DFT results

| formula | space group | case | method | remark | result |
|---|---|---|---|---|---|
| trigonal ordered MoPtSe3.5Te0.5 | P3m1, #156 | - | r2SCAN+rVV10 | - | calculated electronic band gap 0.00 eV |
| tetragonal Ge5La8Te | I-4, #82 | - | r²SCAN | - | 5d-projected local density of states at the Fermi level per eV per lanthanum atom 1.11; 4f-projected local density of states at the Fermi level per eV per lanthanum atom 0.090; 4s-projected local density of states at the Fermi level per eV per germanium atom 0.009; 4p-projected local density of states at the Fermi level per eV per germanium atom 0.14; 5s-projected local density of states at the Fermi level per eV per tellurium atom 0.008; 5p-projected local density of states at the Fermi level per eV per tellurium atom 0.059 |
| cubic AuPSr2 | Fm-3m, #225 | - | r²SCAN | - | E_f -1.04 eV/atom |
| hexagonal As2CaGa2 | P6_3/mmc, #194 | conduction electrons | r2SCAN+SOC | The undoped crystal's own electrons and holes change the coefficient by 10 μV/K or more up to 10¹⁹ per cm³ at 600 K and up to 10¹⁹ at 900 K, and the second set's often at heavier doping and lower temperature too. Those values hang on the gap, and on giving electrons and holes the same relaxation time. r2SCAN usually makes a gap too narrow. HSE06 gives these bands a gap of 0.47 eV | absolute Seebeck coefficient S(T = 600 K) at doping level N = 1e+18 cm⁻³ -103 μV K⁻¹; absolute Seebeck coefficient S(T = 600 K) at doping level N = 1e+19 cm⁻³ -307 μV K⁻¹; absolute Seebeck coefficient S(T = 600 K) at doping level N = 1e+20 cm⁻³ -169 μV K⁻¹; absolute Seebeck coefficient S(T = 600 K) at doping level N = 1e+21 cm⁻³ -87 μV K⁻¹ |
| tetragonal CoIn3 | P4_2/mnm, #136 | - | r2SCAN+SOC | The undoped crystal's own electrons and holes change the coefficient by 10 μV/K or more up to 10²¹ per cm³ at 300 K, up to 10²¹ at 600 K and up to 10²¹ at 900 K, and the second set's often at heavier doping and lower temperature too. Those values, of which some even have their sign reversed, hang on the overlap, and on giving electrons and holes the same relaxation time | thermoelectric power of the undoped crystal parallel to the a axis at 300 K -12 μV K⁻¹; thermoelectric power of the undoped crystal parallel to the a axis at 600 K -29 μV K⁻¹; thermoelectric power of the undoped crystal parallel to the a axis at 900 K -49 μV K⁻¹; thermoelectric power of the undoped crystal parallel to the c axis at 300 K 5 μV K⁻¹; thermoelectric power of the undoped crystal parallel to the c axis at 600 K -8 μV K⁻¹; thermoelectric power of the undoped crystal parallel to the c axis at 900 K -35 μV K⁻¹ |
| orthorhombic Al4BaO7 | Pmn2_1, #31 | 300 K | r²SCAN | - | 50% thermal conductivity accumulation frequency 241 1/cm; 90% thermal conductivity accumulation frequency 501 1/cm |
| rhombohedral LiPb (10-11) on top of orthorhombic Y3TaO7 (010) | - | - | r2SCAN+rVV10 | - | shortest interatomic distance across the interface 1.83 Å; interfacial dipole 0.317 eV |
| hexagonal Ho (10-11)/wurtz-stannite AgCd2GaS4 (100) interface | - | - | r2SCAN+rVV10 with HSE06 band edges | this method failed a lab check: a barrier's change between two metals on one substrate; 4f levels left out | n-type SBH 0.0411 eV; p-type SBH 2.18 eV |
| tetragonal Rh2SnZr | I4/mmm, #139 | - | r²SCAN | - | density of states at the Fermi level with spin-orbit coupling 0.32 per eV per atom |
| rhombohedral ordered ZnS0.2Te0.8 | R3m, #160 | - | GGA-PBEsol | - | harmonic mean of the directional hole effective masses 0.196 m_e; shear modulus (VRH average) 24.86 GPa; VRH Young's modulus 64.58 GPa; C11 91.05 GPa; C12 36.41 GPa |
| monoclinic As2Pd8Sb | C2/m, #12 | - | r²SCAN | - | nearest-neighbour Pd–As distance 2.43 Å; nearest-neighbour Pd–Sb distance 2.65 Å |
| orthorhombic AlB4Sc3 | Pmmm, #47 | - | r²SCAN | - | ε′(633 nm) 3.9; imaginary part of the dielectric function at 633 nm 13 |
| cubic HfIr2Zn | Fm-3m, #225 | - | PET-OMat-S (machine-learned potential) | - | V/N 15.7 Å³/atom |
| triclinic Ir4Rh5W | P1, #1 | - | r²SCAN | - | principal component of the electric field gradient at the tungsten site 7.17 ×10²¹ V/m²; η_Q(W) 0.32 |
| In2AlSb3 | I-4m2 | electrons | r2SCAN+SOC | The undoped crystal's own electrons and holes change the coefficient by 10 μV/K or more up to 10¹⁸ per cm³ at 900 K, and the second set's often at heavier doping and lower temperature too. Those values hang on the gap, and on giving electrons and holes the same relaxation time. r2SCAN usually makes a gap too narrow. HSE06 gives these bands a gap of 0.70 eV | absolute Seebeck coefficient S(T = 900 K) at doping level N = 1e+18 cm⁻³ -351 μV K⁻¹; absolute Seebeck coefficient S(T = 900 K) at doping level N = 1e+19 cm⁻³ -271 μV K⁻¹; absolute Seebeck coefficient S(T = 900 K) at doping level N = 1e+20 cm⁻³ -183 μV K⁻¹ |
| monoclinic NiRh3Zn6 | P2_1/m, #11 | - | r²SCAN | - | ρλ along the worst axis 22.6 ×10⁻¹⁶ Ω m² |